Task: estimate the r2SCAN result for Ba2Ga3Si [P-6m2].
Answer: distance to the convex hull 30 meV/atom, cohesive energy (E_coh) 3.43 eV atom⁻¹, total density of states (TDOS) at EF 0.52 per eV per atom, Sommerfeld constant without mass enhancement 7.32 mJ/(mol K²) and ρ 5.09 g cm⁻³

Task: estimate the r2SCAN result for Na3Li4Sn2 [P-3m1].
Answer: distance to the convex hull 18 meV/atom, cohesive energy (E_coh) 2.10 eV atom⁻¹, total density of states (TDOS) at EF 0.27 per eV per atom, Sommerfeld constant without mass enhancement 5.76 mJ/(mol K²), ρ 2.81 g cm⁻³ and spin-orbit-corrected formation energy per atom -0.315 eV atom⁻¹

Task: estimate the r2SCAN result for Sc2Ni2Ag [P4/mbm].
Answer: distance to the convex hull 38 meV/atom, cohesive energy (E_coh) 4.43 eV atom⁻¹, total density of states (TDOS) at EF 0.74 per eV per atom, Sommerfeld constant without mass enhancement 8.70 mJ/(mol K²) and ρ 6.45 g cm⁻³

Task: estimate the r²SCAN+rVV10 result for Tl5PaTe4 [C2/m].
Answer: distance to the convex hull 44 meV/atom, cohesive energy (E_coh) 3.36 eV atom⁻¹, total density of states (TDOS) at EF 0.19 per eV per atom, Sommerfeld constant without mass enhancement 4.5 mJ/(mol K²), ρ 8.59 g cm⁻³ and spin-orbit-corrected formation energy per atom -0.455 eV atom⁻¹